Computed values

crystal	space group	case	method	result
La4PdAgAu2 intermetallic	No. 166	-	DFT-r2SCAN	states at the Fermi level 0.88 per eV per atom
barium silver ruthenium oxide (BaAgRu2O8)	No. 12	-	DFT-r2SCAN	resistivity times mean free path along worst axis 192 ×10⁻¹⁶ Ω m²; spin polarisation of current 100 %
Rb2KZn2F7	I4/mmm	-	DFT-HSE06	calculated band gap 6.61 eV
Ba2CaMg3 intermetallic	No. 123	neutral boron interstitial, 24-site supercell	HISS	density of states within about 0.4 eV of the Fermi level 0.732 states/eV per atom